We ran r2SCAN meta-GGA on La3Pd8Cu in R3m and found that its interband ε_2 at 0.5 eV is 59, its interband ε_2 at 0.75 eV is 41, its interband ε_2 at 1 eV is 36, its interband ε_2 at 1.25 eV is 28, its interband ε_2 at 1.5 eV is 29 and its interband ε_2 at 2 eV is 20.
When LaY₂AlC in #123 is calculated with r2SCAN meta-GGA, the interband ε_2 at 0.5 eV is 27, the interband ε_2 at 0.75 eV is 21, the interband ε_2 at 1 eV is 17, the interband ε_2 at 1.25 eV is 17, the interband ε_2 at 1.5 eV is 20 and the interband ε_2 at 2 eV is 18.
When La2CuGe6 in Amm2 is calculated with r2SCAN meta-GGA, the interband ε_2 at 3 eV is 15 and the interband ε_2 at 5 eV is 8.9.
When La₂Ni₂Zn in #15 is calculated with r2SCAN meta-GGA, the interband ε_2 at 3 eV is 14 and the interband ε_2 at 5 eV is 5.1.
When YPt₇Bi₂P₂ in #139 is calculated with r2SCAN meta-GGA, the interband ε_2 at 0.5 eV is 77, the interband ε_2 at 0.75 eV is 43, the interband ε_2 at 1 eV is 36, the interband ε_2 at 1.25 eV is 38, the interband ε_2 at 1.5 eV is 33 and the interband ε_2 at 2 eV is 26.
When Pd₂TiGe in #139 is calculated with r2SCAN meta-GGA, the interband ε_2 at 3 eV is 19 and the interband ε_2 at 5 eV is 7.4.
When Rh5Ir in P4/mmm is calculated with r2SCAN meta-GGA, the interband ε_2 at 3 eV is 16 and the interband ε_2 at 5 eV is 3.9.
When Na₂Sr₂Zn in #139 is calculated with r2SCAN meta-GGA, the interband ε_2 at 0.5 eV is 120, the interband ε_2 at 0.75 eV is 46, the interband ε_2 at 1 eV is 17, the interband ε_2 at 1.25 eV is 10, the interband ε_2 at 1.5 eV is 9.1 and the interband ε_2 at 2 eV is 3.8.
We ran r2SCAN meta-GGA on MgPt9Zn2 in P4/mmm and found that its interband ε_2 at 3 eV is 12 and its interband ε_2 at 5 eV is 4.6.
When Ti₄MoC₄ in #87 is calculated with r2SCAN meta-GGA, the interband ε_2 at 3 eV is 16 and the interband ε_2 at 5 eV is 10.
When Cu2HgSnS4 in I-42m is calculated with r2SCAN meta-GGA, the interband ε_2 at 0.5 eV is 3.6, the interband ε_2 at 0.75 eV is 3.3, the interband ε_2 at 1 eV is 3.5, the interband ε_2 at 1.25 eV is 4.1, the interband ε_2 at 1.5 eV is 5.6 and the interband ε_2 at 2 eV is 5.3.
When Rb6Au2OF in R-3m is calculated with r2SCAN+rVV10, the interband ε_2 at 0.5 eV is 19, the interband ε_2 at 0.75 eV is 5.3, the interband ε_2 at 1 eV is 2.4, the interband ε_2 at 1.25 eV is 1.2, the interband ε_2 at 1.5 eV is 0.74 and the interband ε_2 at 2 eV is 1.1.
When Ca₂PaIr₂ in #15 is calculated with r2SCAN meta-GGA, the interband ε_2 at 0.5 eV is 44, the interband ε_2 at 0.75 eV is 29, the interband ε_2 at 1 eV is 25, the interband ε_2 at 1.25 eV is 22, the interband ε_2 at 1.5 eV is 22 and the interband ε_2 at 2 eV is 18.
We ran r2SCAN+rVV10 on ordered InSb₀.₁₂₅As₀.₈₇₅ in #216 and found that its interband ε_2 at 3 eV is 9.2 and its interband ε_2 at 5 eV is 9.6.
We ran r2SCAN meta-GGA on Sc2Ni3B6 in Cmmm and found that its interband ε_2 at 0.5 eV is 51, its interband ε_2 at 0.75 eV is 39, its interband ε_2 at 1 eV is 34, its interband ε_2 at 1.25 eV is 35, its interband ε_2 at 1.5 eV is 30 and its interband ε_2 at 2 eV is 18.
When D022 TaPd₃ in #139 is calculated with r2SCAN meta-GGA, the interband ε_2 at 3 eV is 37 and the interband ε_2 at 5 eV is 9.7.
We ran r2SCAN meta-GGA on Ba₃Rh₆PtB₂ in #166 and found that its interband ε_2 at 3 eV is 11 and its interband ε_2 at 5 eV is 8.0.
We ran r2SCAN meta-GGA on Pt₃GaSi₂ in #11 and found that its interband ε_2 at 0.5 eV is 53, its interband ε_2 at 0.75 eV is 49, its interband ε_2 at 1 eV is 40, its interband ε_2 at 1.25 eV is 27, its interband ε_2 at 1.5 eV is 21 and its interband ε_2 at 2 eV is 19.
We ran r2SCAN meta-GGA on ScAg₈Zn₄ in #139 and found that its interband ε_2 at 0.5 eV is 96, its interband ε_2 at 0.75 eV is 73, its interband ε_2 at 1 eV is 45, its interband ε_2 at 1.25 eV is 27, its interband ε_2 at 1.5 eV is 21 and its interband ε_2 at 2 eV is 14.
We ran r2SCAN meta-GGA on Y₇In₃N₂ in #65 and found that its interband ε_2 at 0.5 eV is 27, its interband ε_2 at 0.75 eV is 14, its interband ε_2 at 1 eV is 14, its interband ε_2 at 1.25 eV is 18, its interband ε_2 at 1.5 eV is 21 and its interband ε_2 at 2 eV is 21.
When TmAsSe in #62 is calculated with r2SCAN meta-GGA, the interband ε_2 at 3 eV is 5.7 and the interband ε_2 at 5 eV is 11.
We ran r2SCAN meta-GGA on Pd₁₂Sn₃Bi in #123 and found that its interband ε_2 at 0.5 eV is 29, its interband ε_2 at 0.75 eV is 34, its interband ε_2 at 1 eV is 46, its interband ε_2 at 1.25 eV is 57, its interband ε_2 at 1.5 eV is 50 and its interband ε_2 at 2 eV is 32.
We ran r2SCAN meta-GGA on ScAuGe in #186 and found that its interband ε_2 at 3 eV is 18 and its interband ε_2 at 5 eV is 10.
We ran r2SCAN meta-GGA on Y₆N₃SeS₂ in #12 and found that its interband ε_2 at 3 eV is 1.8 and its interband ε_2 at 5 eV is 6.0.
When La₆Mg₂N in #225 is calculated with r2SCAN meta-GGA, the interband ε_2 at 0.5 eV is 72, the interband ε_2 at 0.75 eV is 48, the interband ε_2 at 1 eV is 33, the interband ε_2 at 1.25 eV is 24, the interband ε_2 at 1.5 eV is 24 and the interband ε_2 at 2 eV is 14.
We ran r2SCAN meta-GGA on LaRh₅SnP₂ in #123 and found that its interband ε_2 at 0.5 eV is 27, its interband ε_2 at 0.75 eV is 35, its interband ε_2 at 1 eV is 28, its interband ε_2 at 1.25 eV is 23, its interband ε_2 at 1.5 eV is 20 and its interband ε_2 at 2 eV is 17.
We ran r2SCAN meta-GGA on YSc2Al6 in P6/mmm and found that its interband ε_2 at 3 eV is 20 and its interband ε_2 at 5 eV is 7.5.
When NbMn₄In in #216 is calculated with r2SCAN meta-GGA, the interband ε_2 at 3 eV is 17 and the interband ε_2 at 5 eV is 9.0.
When TbZnSn₂ in #129 is calculated with r2SCAN meta-GGA, the interband ε_2 at 0.5 eV is 79, the interband ε_2 at 0.75 eV is 32, the interband ε_2 at 1 eV is 21, the interband ε_2 at 1.25 eV is 16, the interband ε_2 at 1.5 eV is 18 and the interband ε_2 at 2 eV is 24.
We ran r2SCAN meta-GGA on Ba2In2Al in C2/m and found that its interband ε_2 at 0.5 eV is 36, its interband ε_2 at 0.75 eV is 27, its interband ε_2 at 1 eV is 21, its interband ε_2 at 1.25 eV is 18, its interband ε_2 at 1.5 eV is 16 and its interband ε_2 at 2 eV is 17.
We ran r2SCAN meta-GGA on TiPd₄Zn₂In in #123 and found that its interband ε_2 at 3 eV is 15 and its interband ε_2 at 5 eV is 6.8.
When Pd₄Au₄Bi in #139 is calculated with r2SCAN meta-GGA, the interband ε_2 at 3 eV is 11 and the interband ε_2 at 5 eV is 6.0.